First-principles data

- WScN3 (space group Pmc2_1, #26): PBEsol volume 12 Å³ per atom
- CaAg2Ge2 (space group I4/mmm): r2SCAN density 6.55 g/cm³, energy above competing phases 14 meV/atom, cohesive energy 3.44 eV/atom, states at Fermi level 0.26 per eV per atom
- ZnS (space group P3m1): r²SCAN shifted to the HSE06 gap refractive index at long wavelengths 2.28, electronic permittivity 5.21, refractive index at 589 nm 2.37, birefringence at long wavelengths 0.006, birefringence at 589 nm 0.007, Abbe number 20 [experiment: ZnS (phase not stated): refractive index = 2.356 (Ag-activated), electronic permittivity = 5.2; ZnS (wurtzite, P63mc): size of the birefringence = 0.004 (single crystal, at 1400 nm)]
- Ni5ZrO10B2 (space group Pmc2_1, #26): r²SCAN+U shear modulus 70.2 GPa, Young's modulus 185 GPa, Poisson ratio 0.32, density 5.27 g/cm³, hydrostatic bulk modulus 168 GPa, universal anisotropy index 0.67